DFT results

compound & symmetry & method & result \\
\hline
In$_2$Al$_6$As$_7$Sb & No. 156 & r²SCAN & unit cell volume (16 atoms) 398.9 Å³ \\
tetragonal cesium superoxide & No. 139 & revPBE & unit cell volume 154.0 Å³; number of formula units Z 2; volume per atom 25.66 Å³ \\
Au$_6$AlSi & No. 121 & r²SCAN & unit cell volume 597.1 Å³; number of atoms in the cell 32 \\
Sc$_6$Ru$_5$Pd & No. 71 & r²SCAN & unit cell volume 395.0 Å³; number of formula units Z 2 \\